Simulation summary

| Compound | Space group | Functional | Result |
|---|---|---|---|
| BaSrRuTiO6 | F-43m | MACE-MPA-0 (machine-learned potential) | unit cell volume (40 atoms) 514.2 Å³; volume per atom 12.85 Å³ |
| AlI3 | P21/c | HSEsol | volume of the unit cell 684.8 Å³; number of atoms in the cell 16 |
| Ge2AsS2 | C2/m | DFT (r2SCAN) | unit-cell volume 498.8 Å³; number of formula units Z 4; volume per atom 24.94 Å³ |
| In5AlAs3P3 | P3m1 | DFT (LDA) | cell volume (12 atoms) 304.1 Å³; volume per atom 25.34 Å³ |